{"formula": "AgHgSbI6", "sg": "R3, rhombohedral", "xc": "HSE06 with spin-orbit coupling", "bandgap calculated using HSE06 with SOC [eV]": 1.84, "HSE06 spin-splitting energy ΔE at the VBM [meV]": 9, "Rashba parameter at the valence band maximum (HSE06) [eV Å]": 0.21, "fraction of the valence-band-edge spin texture along a single axis (HSE06) [%]": 81, "overall proportion of VBM spin polarization along one axis from HSE06 [%]": 44, "HSE06 spin splitting at the conduction band minimum [meV]": 117}